Ag₂InBSe₄ (space group I4̄, #82) by r2SCAN, harmonic => ratio of the lowest phonon gap's upper edge to its lower (1 if there is no gap) by r2SCAN 2.1, zero-point energy by r2SCAN 32.7 meV per atom, vibrational entropy at 298 K by r2SCAN 309.6 J/(mol K)
MgZr₂Ga₂ (space group P4/mbm, #127) by r2SCAN, harmonic => ratio of the lowest phonon gap's upper edge to its lower (1 if there is no gap) by r2SCAN 1.04, zero-point energy by r2SCAN 33.0 meV per atom, vibrational entropy at 298 K by r2SCAN 156.0 J/(mol K)
Ba2HfTiO6 (space group Fm-3m) by r2SCAN, harmonic => ratio of the lowest phonon gap's upper edge to its lower (1 if there is no gap) by r2SCAN 1.34, zero-point energy by r2SCAN 55.1 meV per atom, vibrational entropy at 298 K by r2SCAN 233 J/(mol K), frequency of the octahedra's tilt (negative if imaginary) by r2SCAN 142 cm⁻¹
L12 Pd3Sn (space group Pm-3m), element: Pd by r2SCAN, harmonic => ratio of the lowest phonon gap's upper edge to its lower (1 if there is no gap) by r2SCAN 1, zero-point energy by r2SCAN 23.3 meV per atom, vibrational entropy at 298 K by r2SCAN 158.4 J/(mol K), mean frequency of Pd's vibrations by r2SCAN 128 cm⁻¹, mean force constant of Pd by r2SCAN 115 N/m, root-mean-square displacement of Pd along one axis at 0 K by r2SCAN 0.0383 Å
KNiH3 (space group P63/mmc) by harmonic phonons (r2SCAN, with PBEsol+U's Born charges) => ratio of the lowest phonon gap's upper edge to its lower (1 if there is no gap) by r2SCAN 1.15, zero-point energy by r2SCAN 124.6 meV per atom, vibrational entropy at 298 K by r2SCAN 81.5 J/(mol K), harmonic heat capacity at 298 K by r2SCAN 63.0 J/(mol K)
BiNbO₄ (space group Pnna, #52) by r2SCAN, harmonic => ratio of the lowest phonon gap's upper edge to its lower (1 if there is no gap) by r2SCAN 1, zero-point energy by r2SCAN 61.5 meV per atom, vibrational entropy at 298 K by r2SCAN 137.4 J/(mol K) [measured: BiNbO4 (phase not stated): standard entropy 147.9 J/(mol K) (298.15 K, low-temperature heat capacity)]
LiSc₃O₄ (space group Pm3̄m, #221) by r2SCAN, harmonic => ratio of the lowest phonon gap's upper edge to its lower (1 if there is no gap) by r2SCAN 1, zero-point energy by r2SCAN 65.3 meV per atom, vibrational entropy at 298 K by r2SCAN 130.4 J/(mol K)
Tl₃PrS₃ (space group R3̄, #148) by r2SCAN+rVV10, harmonic => ratio of the lowest phonon gap's upper edge to its lower (1 if there is no gap) by r2SCAN 1.15, zero-point energy by r2SCAN 22.7 meV per atom, vibrational entropy at 298 K by r2SCAN 317.8 J/(mol K)
KTaO₃ (space group R3̄, #148) by r2SCAN, harmonic => ratio of the lowest phonon gap's upper edge to its lower (1 if there is no gap) by r2SCAN 1.08, zero-point energy by r2SCAN 63.0 meV per atom, vibrational entropy at 298 K by r2SCAN 113.0 J/(mol K)
MoGeSi (space group P4/nmm) by r2SCAN, harmonic => ratio of the lowest phonon gap's upper edge to its lower (1 if there is no gap) by r2SCAN 1, zero-point energy by r2SCAN 48.0 meV per atom, vibrational entropy at 298 K by r2SCAN 69.9 J/(mol K)
RbV4O10 (space group C2/m) by r2SCAN, harmonic => ratio of the lowest phonon gap's upper edge to its lower (1 if there is no gap) by r2SCAN 1.09, zero-point energy by r2SCAN 70.0 meV per atom, vibrational entropy at 298 K by r2SCAN 308 J/(mol K)
NbNiB₂ (space group Pnma, #62) by r2SCAN, harmonic => ratio of the lowest phonon gap's upper edge to its lower (1 if there is no gap) by r2SCAN 1.34, zero-point energy by r2SCAN 75.1 meV per atom, vibrational entropy at 298 K by r2SCAN 64.0 J/(mol K)
K₂Hf₃O₆(O₂) (space group P2₁/m, #11) by r2SCAN, harmonic => ratio of the lowest phonon gap's upper edge to its lower (1 if there is no gap) by r2SCAN 1.08, zero-point energy by r2SCAN 59.8 meV per atom, vibrational entropy at 298 K by r2SCAN 302 J/(mol K)
CsCuZrSe3 (space group Cmcm) by r2SCAN, harmonic => ratio of the lowest phonon gap's upper edge to its lower (1 if there is no gap) by r2SCAN 1, zero-point energy by r2SCAN 23.2 meV per atom, vibrational entropy at 298 K by r2SCAN 249.0 J/(mol K)
Nb₄P₃N (space group P6₃/mmc, #194) by r2SCAN+rVV10, harmonic => ratio of the lowest phonon gap's upper edge to its lower (1 if there is no gap) by r2SCAN 1.12, zero-point energy by r2SCAN 52.9 meV per atom, vibrational entropy at 298 K by r2SCAN 174.4 J/(mol K)
Sc₂Te₃ (space group P2₁/m, #11) by r2SCAN+rVV10, harmonic => ratio of the lowest phonon gap's upper edge to its lower (1 if there is no gap) by r2SCAN 1.17, zero-point energy by r2SCAN 24.9 meV per atom, vibrational entropy at 298 K by r2SCAN 198.0 J/(mol K)
TbNi₆Ge₄ (space group P6̄m2, #187) by r2SCAN, harmonic => ratio of the lowest phonon gap's upper edge to its lower (1 if there is no gap) by r2SCAN 1, zero-point energy by r2SCAN 33.2 meV per atom, vibrational entropy at 298 K by r2SCAN 345 J/(mol K)
pyrite-type ZnSe₂ (space group Pa3̄, #205) by r2SCAN+rVV10, harmonic => ratio of the lowest phonon gap's upper edge to its lower (1 if there is no gap) by r2SCAN 1.44, zero-point energy by r2SCAN 25.5 meV per atom, vibrational entropy at 298 K by r2SCAN 115.2 J/(mol K)
alpha-DyAl₃ by r2SCAN, harmonic => ratio of the lowest phonon gap's upper edge to its lower (1 if there is no gap) by r2SCAN 1.03, zero-point energy by r2SCAN 38.9 meV per atom, vibrational entropy at 298 K by r2SCAN 111.2 J/(mol K)
ScNb3O9 (space group C2/c) by r2SCAN, harmonic => ratio of the lowest phonon gap's upper edge to its lower (1 if there is no gap) by r2SCAN 1.46, zero-point energy by r2SCAN 69.1 meV per atom, vibrational entropy at 298 K by r2SCAN 292 J/(mol K)
Y₂Ge₃ (space group P1̄, #2) by r2SCAN, harmonic => ratio of the lowest phonon gap's upper edge to its lower (1 if there is no gap) by r2SCAN 1, zero-point energy by r2SCAN 26.6 meV per atom, vibrational entropy at 298 K by r2SCAN 181.5 J/(mol K)
Ag₂HfTe₃ (space group C2/m, #12) by r2SCAN, harmonic => ratio of the lowest phonon gap's upper edge to its lower (1 if there is no gap) by r2SCAN 1.05, zero-point energy by r2SCAN 18.9 meV per atom, vibrational entropy at 298 K by r2SCAN 276.0 J/(mol K)
Ta₂Al₄C₅ (space group R3̄m, #166) by r2SCAN, harmonic => ratio of the lowest phonon gap's upper edge to its lower (1 if there is no gap) by r2SCAN 1.07, zero-point energy by r2SCAN 82.4 meV per atom, vibrational entropy at 298 K by r2SCAN 173 J/(mol K)
In₁₄CrGe₆S₂₈ (space group P1̄, #2) by harmonic phonons (r2SCAN, with PBEsol+U's Born charges) => ratio of the lowest phonon gap's upper edge to its lower (1 if there is no gap) by r2SCAN 1, zero-point energy by r2SCAN 32.8 meV per atom, vibrational entropy at 298 K by r2SCAN 1700 J/(mol K), harmonic heat capacity at 298 K by r2SCAN 1137 J/(mol K)
α-NbO₂ (space group I4₁/a, #88) by r2SCAN, harmonic => ratio of the lowest phonon gap's upper edge to its lower (1 if there is no gap) by r2SCAN 1.16, zero-point energy by r2SCAN 67.1 meV per atom, vibrational entropy at 298 K by r2SCAN 54.9 J/(mol K) [measured: standard entropy 55 J/(mol K) (tetragonal, 298 K)]
ZnBe3Te4 (space group P3m1) by r2SCAN+rVV10, harmonic => ratio of the lowest phonon gap's upper edge to its lower (1 if there is no gap) by r2SCAN 1.19, zero-point energy by r2SCAN 44.4 meV per atom, vibrational entropy at 298 K by r2SCAN 242.4 J/(mol K)
Sc₃TaN₄ (space group Cmmm, #65) by r2SCAN, harmonic => ratio of the lowest phonon gap's upper edge to its lower (1 if there is no gap) by r2SCAN 1.05, zero-point energy by r2SCAN 70.4 meV per atom, vibrational entropy at 298 K by r2SCAN 129.6 J/(mol K)
Sb₂OF₈ (space group C2/c, #15) by r2SCAN+rVV10, harmonic => ratio of the lowest phonon gap's upper edge to its lower (1 if there is no gap) by r2SCAN 1.06, zero-point energy by r2SCAN 60.6 meV per atom, vibrational entropy at 298 K by r2SCAN 256 J/(mol K)
GeI₂ (space group R3̄m, #166) by r2SCAN+rVV10, harmonic => ratio of the lowest phonon gap's upper edge to its lower (1 if there is no gap) by r2SCAN 1, zero-point energy by r2SCAN 15.0 meV per atom, vibrational entropy at 298 K by r2SCAN 153.6 J/(mol K) [measured: GeI2 (P-3m1): standard entropy 32 cal/(mol K) (298.15 K)]
WMoB2 (space group Amm2) by r2SCAN, harmonic => ratio of the lowest phonon gap's upper edge to its lower (1 if there is no gap) by r2SCAN 1.83, zero-point energy by r2SCAN 70.3 meV per atom, vibrational entropy at 298 K by r2SCAN 73.6 J/(mol K)
HfTaN (space group P3m1, #156) by r2SCAN, harmonic => ratio of the lowest phonon gap's upper edge to its lower (1 if there is no gap) by r2SCAN 2.3, zero-point energy by r2SCAN 50.7 meV per atom, vibrational entropy at 298 K by r2SCAN 77.4 J/(mol K)
ThB4 (space group P4/mbm), element: Th by r2SCAN, harmonic => ratio of the lowest phonon gap's upper edge to its lower (1 if there is no gap) by r2SCAN 1.98, zero-point energy by r2SCAN 96.9 meV per atom, vibrational entropy at 298 K by r2SCAN 67.0 J/(mol K), mean frequency of Th's vibrations by r2SCAN 118 cm⁻¹, mean force constant of Th by r2SCAN 212 N/m, root-mean-square displacement of Th along one axis at 0 K by r2SCAN 0.0255 Å